{"formula": "RuRhPt₄Al₆", "sg": "I4/mmm, #139", "xc": "HSE06", "lowest optical phonon at the zone centre (negative if imaginary) [cm⁻¹]": 53.80}
{"formula": "SrLa₂Hg₃", "sg": "P4/mmm, #123", "case": "+4.5% shear deformation between [100] and [001]", "xc": "PBEsol", "lowest optical phonon at the zone centre (negative if imaginary) [cm⁻¹]": 38.15}
{"formula": "Sn₅C₃Ge₂", "sg": "I4̄m2, #119", "xc": "HSE06", "lowest optical phonon at the zone centre (negative if imaginary) [cm⁻¹]": 41.60}
{"formula": "ordered Hf₀.₅Ti₁.₅Ge", "sg": "I4mm, #107", "xc": "PBEsol", "lowest optical phonon at the zone centre (negative if imaginary) [cm⁻¹]": 104.5}
{"formula": "ordered Mg₀.₂₅Hg₀.₇₅Se₀.₂₅Te₀.₇₅", "sg": "R3m, #160", "case": "(0001) in-plane biaxial strain of +1.6%", "xc": "PET-OMat-S (machine-learned potential)", "lowest optical phonon at the zone centre (negative if imaginary) [cm⁻¹]": 18.05}
{"formula": "Hf₂PtNiGe₂", "sg": "P4̄m2, #115", "xc": "PBEsol", "lowest optical phonon at the zone centre (negative if imaginary) [cm⁻¹]": 107.8, "mean lattice thermal conductivity at 300 K [W/(m K)]": 12.12, "lattice thermal conductivity across the c axis at 300 K [W/(m K)]": 12.77, "lattice thermal conductivity along the c axis at 300 K [W/(m K)]": 10.84, "mean lattice thermal conductivity at 300 K with a single isotope of each element [W/(m K)]": 12.39}
{"formula": "magnesium ditelluride (MgTe₂)", "sg": "Pnnm, #58", "xc": "HSE06", "lowest optical phonon at the zone centre (negative if imaginary) [cm⁻¹]": 39.95}
{"formula": "YScIn₂N₄", "sg": "P4mm, #99", "case": "(001) in-plane biaxial strain of +2%", "xc": "r2SCAN", "lowest optical phonon at the zone centre (negative if imaginary) [cm⁻¹]": -32.49}
{"formula": "tetragonal zircon bismuth vanadium tetraoxide", "sg": "I4₁/amd, #141", "case": "+4.5% axial strain in the [001] direction", "xc": "PBEsol", "lowest optical phonon at the zone centre (negative if imaginary) [cm⁻¹]": 37.54}
{"formula": "MgZrRhIn", "sg": "F4̄3m, #216", "xc": "PBEsol", "lowest optical phonon at the zone centre (negative if imaginary) [cm⁻¹]": 80.65, "electrons' mean free path at 300 K [nm]": 3.186}
{"formula": "Ba₂TaO₄", "sg": "I4/mmm, #139", "case": "at 2 GPa", "xc": "r2SCAN", "lowest optical phonon at the zone centre (negative if imaginary) [cm⁻¹]": 96.00}
{"formula": "BCl", "sg": "P4₂/nmc, #137", "case": "at 2 GPa", "xc": "LDA", "lowest optical phonon at the zone centre (negative if imaginary) [cm⁻¹]": -44.32}
{"formula": "MgScSn₂", "sg": "P4/mmm, #123", "xc": "r2SCAN", "lowest optical phonon at the zone centre (negative if imaginary) [cm⁻¹]": 96.58}
{"formula": "Pd₁₀ZnIn", "sg": "C2/m, #12", "xc": "r2SCAN", "lowest optical phonon at the zone centre (negative if imaginary) [cm⁻¹]": 88.75}
{"formula": "hexagonal hafnium diboride", "case": "+1% axial strain in the [11̄00] direction", "xc": "SOGGA", "lowest optical phonon at the zone centre (negative if imaginary) [cm⁻¹]": 452.7}
{"formula": "scandium monogermanide (ScGe)", "sg": "Cmcm, #63", "case": "(001) in-plane biaxial strain of -0.8%", "xc": "HSE06", "lowest optical phonon at the zone centre (negative if imaginary) [cm⁻¹]": 118.5}
{"formula": "V₂In", "sg": "I4/mmm, #139", "case": "(001) in-plane biaxial strain of -1%", "xc": "HSE06", "lowest optical phonon at the zone centre (negative if imaginary) [cm⁻¹]": 165.5}
{"formula": "ZrAuIn", "sg": "F4̄3m, #216", "xc": "PBEsol", "lowest optical phonon at the zone centre (negative if imaginary) [cm⁻¹]": 155.8, "mean lattice thermal conductivity at 300 K [W/(m K)]": 13.35, "mean lattice thermal conductivity at 300 K with a single isotope of each element [W/(m K)]": 13.46}
{"formula": "Al₃BN₃P", "sg": "P3m1, #156", "xc": "PBEsol", "lowest optical phonon at the zone centre (negative if imaginary) [cm⁻¹]": 134.4, "mean lattice thermal conductivity at 300 K [W/(m K)]": 196.0, "lattice thermal conductivity across the c axis at 300 K [W/(m K)]": 230.9, "lattice thermal conductivity along the c axis at 300 K [W/(m K)]": 126.1, "mean lattice thermal conductivity at 300 K with a single isotope of each element [W/(m K)]": 198.3}
{"formula": "CuSiO3", "sg": "Pmma", "case": "-3% uniaxial strain along [010]", "xc": "r²SCAN+D3(BJ)", "remark": "not the ground state", "lowest optical phonon at the zone centre (negative if imaginary) [cm⁻¹]": 48.05}
{"formula": "B1 columbium carbide", "case": "+0.75% axial strain in the [111] direction", "xc": "r2SCAN", "lowest optical phonon at the zone centre (negative if imaginary) [cm⁻¹]": 505.7}
{"formula": "Al₂SeSTe", "sg": "Cc, #9", "xc": "HSE06", "lowest optical phonon at the zone centre (negative if imaginary) [cm⁻¹]": 51.76}
{"formula": "tricalcium dinitride (Ca₃N₂)", "sg": "P3̄m1, #164", "case": "biaxially strained by +2.4% in the (101̄0) plane, cell otherwise fixed", "xc": "SOGGA", "lowest optical phonon at the zone centre (negative if imaginary) [cm⁻¹]": 104.3}
{"formula": "BaPt₃", "sg": "R3̄m, #166", "case": "-4.5% strain along [112̄0], no Poisson relaxation", "xc": "PBEsol", "lowest optical phonon at the zone centre (negative if imaginary) [cm⁻¹]": 36.47}